First-principles data

C22H40N4 [P-1] / r²SCAN+rVV10 / average QTAIM atomic volume of C: 8.6 Å³ / average QTAIM atomic volume of H: 6.5 Å³ / average QTAIM atomic volume of N: 14.3 Å³
MgCdZn2O4 [R3m] / r²SCAN / cell volume per atom: 12.9 A^3/atom
B2 TaW / r²SCAN / compression modulus: 258 GPa
ordered SrSe0.25S0.75 [C2/m], N_S center, atomic position 4i: 0.25, 0, 0.75 / HSE06 (remark: further charges may be stable) / E(2+/0) - E_VBM: 0.80 eV / E_CBM - E(2+/0): 2.48 eV / E(0/−) - E_VBM: 1.70 eV / E_CBM - E(0/−): 1.57 eV
LaPdSn [Pnma] / r²SCAN / magnitude of the Pd quadrupole coupling constant: 86.8 MHz / highest zero-field quadrupole resonance frequency of the Pd nuclei: 25.2 MHz / Vzz at the Sn nucleus: 8.74 ×10²¹ V/m² / asymmetry parameter of the electric field gradient at Sn: 0.13
RbNa2PuI6 [R3] / r²SCAN+rVV10 / site-projected magnetic moment of Pu: 4.93 μB
Tb2Ti2O5S2 [I4/mmm] / HSE06 (remark: 4f levels left out) / theoretical band gap Eg: 1.88 eV
ordered Rb0.5K0.5Br [P4/mmm] / r²SCAN+rVV10 / electron band mass: 0.39 m_0
Fe15O16 [C2/m] / r²SCAN+U shifted to the HSE06 gap / theoretical onset–gap separation (E_onset − E_gap): 0.57 eV / absorption threshold for vertical transitions at α = 10 μm⁻¹: 2.85 eV / α_dir(589 nm): 0.00 per μm / limiting efficiency of a 0.5-micrometre-thick solar cell based on the direct absorption spectrum: 9.0 %
Rb2PaU3O12 [R-3m] / r²SCAN / NN U–O separation: 2.07 Å / NN Pa–O separation: 2.17 Å / NN Rb–O separation: 3.41 Å
CsSbF6 [R-3], mobile holes (h⁺) / r²SCAN + SOC (remark: The holes are so heavy that they may hop rather than move in bands, which the calculation assumes) / (PF/τ)_max (300 K): 5.9 ×10¹⁰ W/(m K² s) / (PF/τ)_max (600 K): 5.6 ×10¹⁰ W/(m K² s) / (PF/τ)_max (900 K): 4.9 ×10¹⁰ W/(m K² s)
CrF3 [C2/m] / r²SCAN+U+rVV10 / enthalpy of formation: -2.95 eV/atom [experiment: CrF3 (hexagonal, R-3c): formation enthalpy = -1159 kJ/mol (298 K)]
CsTlO2 [R-3m], under biaxial strain of -1.5% in the (0001) plane / M05 / theoretical min. direct gap: 3.657 eV
(11-20)-oriented AgRu surface [R-3m], 6.8 Å thick layer / LDA / theoretical band gap Eg: 0.00 eV
CaLa2Te4 [I-42d], electron transport / HSE06 + SOC / (PF/τ)_max (300 K, abs(S) ≥ 100 μV/K): 14 ×10¹⁰ W/(m K² s)
YCo3Al2 [P6/mmm] / r²SCAN / imaginary part of the interband dielectric function at 0.5 eV: 89 / imaginary part of the interband dielectric function at 0.75 eV: 67 / imaginary part of the interband dielectric function at 1 eV: 37 / imaginary part of the interband dielectric function at 1.25 eV: 26 / imaginary part of the interband dielectric function at 1.5 eV: 18 / imaginary part of the interband dielectric function at 2 eV: 17